- Al16Si2B6O37 [C2/m]: r2SCAN meta-GGA number of electrons in occupied 2p states per O atom 5.1, centroid of the occupied O 2p PDOS (E_VBM = 0) -3.65 eV
- La4GeBi [C2/c]: r2SCAN meta-GGA number of electrons in occupied 5d states per La atom 2.2, La 5d-band center vs. EF (occupied states) -1.46 eV, number of electrons in occupied 4f states per La atom 0.1, La 4f-band center vs. EF (occupied states) -1.19 eV, number of electrons in occupied 4s states per Ge atom 1.4, Ge 4s-band center vs. EF (occupied states) -8.06 eV
- LaSc5Ru6 [Immm]: r2SCAN meta-GGA number of electrons in occupied 5d states per La atom 2.7, La 5d-band center vs. EF (occupied states) -2.44 eV, number of electrons in occupied 4f states per La atom 0.4, La 4f-band center vs. EF (occupied states) -1.40 eV, number of electrons in occupied 3d states per Sc atom 1.8, Sc 3d-band center vs. EF (occupied states) -1.83 eV
- LaIrSiP [P4/nmm]: r2SCAN meta-GGA number of electrons in occupied 5d states per La atom 2.0, number of electrons in occupied 4f states per La atom 0.2, La 4f-band center vs. EF (occupied states) -2.00 eV, number of electrons in occupied 5d states per Ir atom 8.1, Ir 5d-band center vs. EF (occupied states) -3.64 eV, number of electrons in occupied 3p states per Si atom 2.7
- RbMn(CO3)2 [P-1]: r²SCAN+U number of electrons in occupied 4p states per Rb atom 6.0, centroid of the occupied Rb 4p PDOS (E_VBM = 0) -8.98 eV, number of electrons in occupied 3d states per Mn atom 4.9, centroid of the occupied Mn 3d PDOS (E_VBM = 0) -3.49 eV, number of electrons in occupied 2p states per C atom 1.4, centroid of the occupied C 2p PDOS (E_VBM = 0) -6.48 eV
- Ba2AgAu6Sn [C2/m]: r2SCAN meta-GGA number of electrons in occupied 5p states per Ba atom 6.0, Ba 5p-band center vs. EF (occupied states) -13.98 eV, number of electrons in occupied 4d states per Ag atom 9.9, Ag 4d-band center vs. EF (occupied states) -4.71 eV, number of electrons in occupied 5d states per Au atom 9.8, Au 5d-band center vs. EF (occupied states) -4.43 eV
- TlCr2PaO8 [C2/m]: r2SCAN meta-GGA number of electrons in occupied 6d states per Pa atom 1.6, centroid of the occupied Pa 6d PDOS (E_VBM = 0) -5.26 eV, number of electrons in occupied 5f states per Pa atom 1.5, centroid of the occupied Pa 5f PDOS (E_VBM = 0) -4.08 eV, number of electrons in occupied 2p states per O atom 4.6, centroid of the occupied O 2p PDOS (E_VBM = 0) -4.25 eV
- Mg2Ni3IrSi4 [P-4m2]: r2SCAN meta-GGA number of electrons in occupied 3d states per Ni atom 8.9, Ni 3d-band center vs. EF (occupied states) -2.71 eV, number of electrons in occupied 5d states per Ir atom 8.2, Ir 5d-band center vs. EF (occupied states) -4.08 eV, number of electrons in occupied 3p states per Si atom 3.2, Si 3p-band center vs. EF (occupied states) -4.41 eV
- Y2Ni3Ge [P63/mmc]: r2SCAN meta-GGA number of electrons in occupied 4p states per Ge atom 3.2, Ge 4p-band center vs. EF (occupied states) -3.44 eV
- MgFeGe2O6 [P21/c]: r²SCAN+U number of electrons in occupied 2p states per O atom 5.1, centroid of the occupied O 2p PDOS (E_VBM = 0) -4.65 eV
- LuBi3O4Cl4 [Amm2]: r²SCAN+rVV10 number of electrons in occupied 5d states per Lu atom 1.2, centroid of the occupied Lu 5d PDOS (E_VBM = 0) -2.77 eV, number of electrons in occupied 4f states per Lu atom 14, centroid of the occupied Lu 4f PDOS (E_VBM = 0) -2.69 eV, number of electrons in occupied 6s states per Bi atom 1.8, centroid of the occupied Bi 6s PDOS (E_VBM = 0) -8.10 eV
- Tl3Cd2UTe6 [C2/m]: r²SCAN+rVV10 number of electrons in occupied 5f states per U atom 2.9, centroid of the occupied U 5f PDOS (E_VBM = 0) -0.77 eV, number of electrons in occupied 5s states per Te atom 1.8, centroid of the occupied Te 5s PDOS (E_VBM = 0) -10.57 eV, number of electrons in occupied 5p states per Te atom 4.5, centroid of the occupied Te 5p PDOS (E_VBM = 0) -1.93 eV